DFT results

formula; symmetry; functional; result
monoclinic RuTi2Si2; C2/m, monoclinic; optB88-vdW; cell volume V (Z = 2) 149.2 Å³
tetragonal UO6S; P42/m, tetragonal; r2SCAN; unit cell volume (Z = 2) 254.7 Å³
cubic SrF2; Fm-3m, cubic; rSCAN; "conventional cell volume 192.9 Å³; number of formula units Z 4"
trigonal AgK2SbI6; P-3, trigonal; r²SCAN+rVV10; unit-cell volume (Z = 1) 408.4 Å³